First-principles data

| Compound | Case | Method | Reaction energy for formation from competing phases with the BEEF-vdW functional [meV per atom] |
|---|---|---|---|
| half-Heusler ZrRuSb | compare: mixture | BEEF-vdW against the same mixture relaxed again | 90 |